Calculated properties

We ran r2SCAN on monoclinic Y2Zn6Al (space group C2/m, monoclinic) and found that its energy above hull is 46 meV/atom, its cohesive energy is 2.66 eV/atom, its states at Fermi level is 0.43 per eV per atom, its unenhanced Sommerfeld coefficient is 9.09 mJ/(mol K²) and its density is 6.19 g/cm³.
We ran r2SCAN on orthorhombic Hf3IrGa3 (space group Cmcm, orthorhombic) and found that its energy above hull is 89 meV/atom, its cohesive energy is 5.61 eV/atom, its states at Fermi level is 0.51 per eV per atom, its unenhanced Sommerfeld coefficient is 8.40 mJ/(mol K²), its density is 12.65 g/cm³ and its formation energy with spin-orbit coupling is -0.659 eV/atom.
We ran r2SCAN on orthorhombic Y4Au3Zn (space group Pmm2, orthorhombic) and found that its energy above hull is 15 meV/atom, its cohesive energy is 4.33 eV/atom, its states at Fermi level is 0.84 per eV per atom, its unenhanced Sommerfeld coefficient is 15.84 mJ/(mol K²), its density is 8.86 g/cm³ and its formation energy with spin-orbit coupling is -0.837 eV/atom.
We ran r2SCAN+U on AgNi2Cl6 (space group P-31m) and found that its energy above hull is 57 meV/atom, its states at Fermi level is 0.39 per eV per atom, its unenhanced Sommerfeld coefficient is 8.37 mJ/(mol K²) and its density is 3.93 g/cm³.
We ran r2SCAN on tetragonal CaYSe2 (space group P4/mmm, tetragonal) and found that its energy above hull is 20 meV/atom, its cohesive energy is 4.96 eV/atom, its states at Fermi level is 0.29 per eV per atom, its unenhanced Sommerfeld coefficient is 2.76 mJ/(mol K²) and its density is 4.83 g/cm³.
We ran r2SCAN on tetragonal WRh9Ga2 (space group P4/mmm, tetragonal) and found that its energy above hull is 39 meV/atom, its cohesive energy is 5.53 eV/atom, its states at Fermi level is 0.91 per eV per atom, its unenhanced Sommerfeld coefficient is 25.8 mJ/(mol K²), its density is 12.43 g/cm³ and its formation energy with spin-orbit coupling is -0.307 eV/atom.
We ran r2SCAN on monoclinic La3Ni2Ga3 (space group C2/m, monoclinic) and found that its energy above hull is 45 meV/atom, its cohesive energy is 4.29 eV/atom, its states at Fermi level is 0.69 per eV per atom, its unenhanced Sommerfeld coefficient is 12.96 mJ/(mol K²) and its density is 6.92 g/cm³.
We ran r2SCAN on tetragonal CaFeRuP2 (space group I-4m2, tetragonal) and found that its energy above hull is 52 meV/atom, its cohesive energy is 4.80 eV/atom, its states at Fermi level is 0.31 per eV per atom, its unenhanced Sommerfeld coefficient is 3.65 mJ/(mol K²) and its density is 5.61 g/cm³.
When orthorhombic Ti4CuN2 (space group Cmcm, orthorhombic) is calculated with r2SCAN, the energy above hull is 0.0 meV/atom, the cohesive energy is 5.85 eV/atom, the states at Fermi level is 0.49 per eV per atom, the unenhanced Sommerfeld coefficient is 8.05 mJ/(mol K²) and the density is 5.60 g/cm³.
We ran r2SCAN+rVV10 on trigonal Sb(SO4)2 (space group P-3m1, trigonal) and found that its energy above hull is 101 meV/atom, its cohesive energy is 4.12 eV/atom, its states at Fermi level is 0.18 per eV per atom, its unenhanced Sommerfeld coefficient is 4.6 mJ/(mol K²), its density is 3.60 g/cm³ and its formation energy with spin-orbit coupling is -1.226 eV/atom.
We ran r2SCAN on monoclinic Sr5Ir2Zn5 (space group C2/m, monoclinic) and found that its energy above hull is 48 meV/atom, its cohesive energy is 2.82 eV/atom, its states at Fermi level is 0.49 per eV per atom, its unenhanced Sommerfeld coefficient is 13.9 mJ/(mol K²), its density is 5.86 g/cm³ and its formation energy with spin-orbit coupling is -0.262 eV/atom.
We ran r2SCAN on Nb4CoRu5 (space group C2/m) and found that its energy above hull is 22 meV/atom, its cohesive energy is 6.44 eV/atom, its states at Fermi level is 0.42 per eV per atom, its unenhanced Sommerfeld coefficient is 9.9 mJ/(mol K²) and its density is 10.23 g/cm³.
We ran r2SCAN on orthorhombic Y3Ni2Al9 (space group Immm, orthorhombic) and found that its energy above hull is 53 meV/atom, its cohesive energy is 4.41 eV/atom, its states at Fermi level is 0.37 per eV per atom, its unenhanced Sommerfeld coefficient is 12.2 mJ/(mol K²) and its density is 4.14 g/cm³.
When monoclinic Y2RuSnSi (space group C2/m, monoclinic) is calculated with r2SCAN, the energy above hull is 54 meV/atom, the cohesive energy is 5.36 eV/atom, the states at Fermi level is 0.51 per eV per atom, the unenhanced Sommerfeld coefficient is 6.05 mJ/(mol K²), the density is 6.46 g/cm³ and the formation energy with spin-orbit coupling is -0.870 eV/atom.
We ran r2SCAN on Na3PaNp2S6 (space group C2/m) and found that its energy above hull is 22 meV/atom, its cohesive energy is 4.85 eV/atom, its states at Fermi level is 0.41 per eV per atom, its unenhanced Sommerfeld coefficient is 11.6 mJ/(mol K²), its density is 5.64 g/cm³ and its formation energy with spin-orbit coupling is -1.813 eV/atom.
When Ni12GaAs3 (space group P4/mmm) is calculated with r2SCAN, the energy above hull is 48 meV/atom, the cohesive energy is 4.38 eV/atom, the states at Fermi level is 0.60 per eV per atom, the unenhanced Sommerfeld coefficient is 22.7 mJ/(mol K²) and the density is 9.30 g/cm³.